Computed values

Compound, Symmetry, Theory, Vibrational entropy (50 K) [J/(mol K)], Vibrational entropy (100 K) [J/(mol K)], Vibrational entropy (200 K) [J/(mol K)], Vibrational entropy (298 K) [J/(mol K)], Vibrational entropy (600 K) [J/(mol K)], Vibrational entropy (1000 K) [J/(mol K)], experiment
niobium oxide (NbO2), P21/c, DFT (r2SCAN), 1.5, 9.0, 30.0, 50.1, 94.8, 131.1, NbO2 (I41/a): standard entropy = 54.5 J/(mol K) (298 K)
TlCuPO4, C2/c, DFT (r2SCAN), 29.4, 64.4, 122.5, 167.3, 266.0, 349.3, -